## Co4Ge3SiV4 (space group P-43m)
DFT (LDA) results
unit-cell volume (12 atoms): 156.0 Å³

## Al3Ta2 (space group P4/m)
PET-MAD-S 1.6 (machine-learned potential) results
conventional cell volume: 161.3 Å³
number of formula units Z: 2

## RhScTe (space group F-43m)
DFT (r2SCAN) results
unit cell volume (12 atoms): 246.8 Å³

## VSiO4 (space group I41md)
DFT (LDA) results
volume of the unit cell: 205.3 Å³
number of atoms in the cell: 24
volume per atom: 8.553 Å³

## SrPbSiGeO6 (space group Pmmm)
PBE+D3(BJ) results
volume of the unit cell: 109.1 Å³
number of atoms in the cell: 10

## Lu2TiCoO6 (space group Fm-3m)
DFT-PBEsol results
cell volume: 422.8 Å³
number of formula units Z: 4

## BaCuGe (space group P6_3/mmc)
r²SCAN+rVV10 results
cell volume V (6 atoms): 153.3 Å³

## cadmium telluride
PET-OMat-S+D3(BJ) (machine-learned potential) results
unit-cell volume (8 atoms): 277.8 Å³
volume per atom: 34.73 Å³

## Co4In3Zn (space group P4/mmm)
DFT (r2SCAN) results
cell volume V: 110.9 Å³
number of atoms in the cell: 8
volume per atom: 13.86 Å³

## CoGe2MnSc (space group F222)
DFT (r2SCAN) results
unit cell volume: 308.9 Å³
number of atoms in the cell: 20

## AgCa2Pd3Sn4 (space group P-4m2)
DFT (r2SCAN) results
cell volume V: 227.9 Å³
number of formula units Z: 1

## SnGe (space group F-43m)
rev-vdW-DF2 results
volume of the unit cell (8 atoms): 242.6 Å³